DFT results

- VMoN2 [P-6m2]: RPBE volume of the conventional unit cell 38.13 Å³, number of atoms in the cell 4
- Heusler ScAg₂In: r2SCAN+rVV10 unit cell volume (Z = 4) 301.4 Å³, volume per atom 18.84 Å³
- lanthanum mercury aluminum telluride (LaHgAlTe₄) [I222]: r²SCAN unit cell volume (14 atoms) 454.2 Å³
- zinc tin selenide (Zn₃SnSe₅) [P3m1]: r2SCAN+rVV10 cell volume 1705 Å³, number of atoms in the cell 72
- B2 LuZn: r²SCAN unit-cell volume (2 atoms) 41.67 Å³
- indium gallium sulfide (InGaS₂) [P6₃mc]: RPBE+D3 unit cell volume (8 atoms) 196.9 Å³
- SbHF₂ [P4/mmm]: MS2 volume of the unit cell (Z = 1) 77.86 Å³, volume per atom 19.46 Å³
- intermetallic Sc₂Au [I4/mmm]: AM05 cell volume 125.6 Å³, number of formula units Z 2
- yttrium neptunium antimonide (YNpSb₂) [P4/mmm]: r²SCAN cell volume 123.7 Å³, number of formula units Z 1, volume per atom 30.92 Å³
- thallium titanium oxide (Tl₄Ti₃O₈) [P3̄m1]: r²SCAN unit cell volume 283.1 Å³, number of formula units Z 1
- CaZnO2 [I41/amd]: optB88-vdW conventional cell volume 191.3 Å³, number of formula units Z 4, volume per atom 11.96 Å³
- intermetallic ThCo₂ [Fd3̄m]: GGA-PBEsol volume of the unit cell (Z = 8) 360.0 Å³
- tin germanide (SnGe) [C2/m]: GGA-PBEsol unit cell volume (16 atoms) 455.8 Å³, volume per atom 28.49 Å³
- magnesium lead zinc telluride (MgPb₂ZnTe₄) [I4̄]: r²SCAN conventional cell volume 613.9 Å³, number of atoms in the cell 16
- potassium fluoride (KF₂) [R3̄m]: r2SCAN-L unit cell volume (hexagonal axes) 369.1 Å³, number of formula units Z 6
- cesium sodium lead oxide (CsNa₃PbO₄) [P1̄]: r²SCAN volume of the unit cell (Z = 4) 649.4 Å³
- MgCu₂GeSe₄ [I4̄]: PET-OMAD-S (machine-learned potential) cell volume V 356.1 Å³, number of formula units Z 2
- NdTaO4 [P21/c]: HSE cell volume V 317.3 Å³, number of atoms in the cell 24, volume per atom 13.22 Å³
- LiNpICl₄ [C2/m]: r2SCAN+U cell volume 999.6 Å³, number of atoms in the cell 28, volume per atom 35.70 Å³
- SrFeSi4O10 [P4/ncc]: r2SCAN+U volume of the unit cell (Z = 4) 872.3 Å³
- gadolinium zirconium oxide (Gd₂ZrO₅) [Pnma]: r²SCAN volume of the unit cell 449.6 Å³, number of formula units Z 4
- Cs2AgBiBr6 [Fm-3m]: GGA-PBEsol unit cell volume (40 atoms) 1400 Å³, volume per atom 35.01 Å³
- rhombohedral perovskite CsGeI₃: r²SCAN volume of the conventional unit cell (hexagonal axes) 670.8 Å³, number of atoms in the cell 15
- zirconium manganese aluminum silicide (Zr₃MnAl₃Si₂) [P6̄2m]: SevenNet-l3i5 (machine-learned potential) volume of the conventional unit cell 151.7 Å³, number of atoms in the cell 9